Within r²SCAN+U, monoclinic UNb$_2$O$_6$ (C2/m) is found to have a sizes of spin moments (with spin-orbit coupling, U) of 1.59 μB.

NpCl3 (P63/m) was studied in r²SCAN+U, where its magnetisation equals 0.45 T.

Within r²SCAN+rVV10, Fm-3m TiN(100) on Cmcm CaPtO3(011) is found to have a shortest distance across of 1.90 Å and an interface dipole of -2.42 eV.

Within r2SCAN, orthorhombic Zr$_2$TaZn (Pmmm) is found to have a quadrupole coupling size (Ta) of 1346 MHz, a highest NQR line (Ta) of 267 MHz, a field gradient Vzz (Zn) of 4.24 ×10²¹ V/m², a field gradient's asymmetry (Zn) of 0.60, a quadrupole coupling size (Zn) of 12.5 MHz and a highest NQR line (Zn) of 3.54 MHz.